When SiC4 (Pn-3m) (temperature: 300) is calculated with derived from AMSET without the carriers' screening of phonons (r2SCAN's bands fitted to HSE06's, with spin-orbit coupling), and from the phonons' Boltzmann equation (r2SCAN), the ZT_max (p-type, T = 900 K, κ_ph scaled from 300 K) is 0.37.